MACE-MPA-0 (machine-learned potential) run on AuSbSe2 (R3m) finished: unit-cell volume (hexagonal axes, Z = 3) = 323.1 Å³
SCAN+rVV10 run on HfZrPtSe6 (P3m1) finished: unit cell volume (9 atoms) = 216.2 Å³
EAM (force field) run on TaPd (P4/nmm) (remark: doubtful: it relaxed to a cell whose proportions differ from the given one's by over 8%) finished: cell volume = 68.58 Å³, number of atoms in the cell = 4, volume per atom = 17.14 Å³
PET-OMat-S (machine-learned potential) run on Ti2Ag (I4/mmm) finished: unit cell volume = 103.8 Å³, number of atoms in the cell = 6, volume per atom = 17.31 Å³
r2SCAN run on AuNiSb (F-43m) finished: volume of the conventional unit cell (12 atoms) = 219.5 Å³, volume per atom = 18.29 Å³
r2SCAN+rVV10 run on Cd30SnSe21S11 (Cm) finished: volume of the conventional unit cell (Z = 2) = 3437 Å³, volume per atom = 27.28 Å³
MACE-MPA-0+D3(BJ) (machine-learned potential) run on Li4H16As3PC4O12 (P1) finished: unit cell volume (40 atoms) = 430.5 Å³
HSE06 run on pyrochlore KOs2O6 finished: unit cell volume (Z = 8) = 1023 Å³, volume per atom = 14.21 Å³
r2SCAN run on Al4HfZr2C6 (R-3m) finished: unit cell volume (hexagonal axes, Z = 3) = 471.3 Å³
r2SCAN run on Cs4PbGe3 (P-43n) finished: volume of the conventional unit cell (Z = 8) = 2765 Å³, volume per atom = 43.20 Å³
r2SCAN run on Hf3Ga2B4 (P-6m2) finished: unit cell volume = 118.5 Å³, number of atoms in the cell = 9
r2SCAN run on Sr3Ru2O9 (P-1) finished: unit cell volume = 401.2 Å³, number of formula units Z = 2
HSE06 run on La4Al3GaO12 (P-1) finished: unit cell volume = 221.2 Å³, number of atoms in the cell = 20
LDA run on hexagonal close-packed argon finished: unit cell volume (2 atoms) = 60.00 Å³
SevenNet-0 (machine-learned potential) run on Ni4MnAl3 (Im-3m) finished: unit cell volume (16 atoms) = 193.7 Å³, volume per atom = 12.11 Å³
r2SCAN+rVV10 run on La2NiVO6 (R-3) finished: conventional cell volume (hexagonal axes, Z = 3) = 350.7 Å³, volume per atom = 11.69 Å³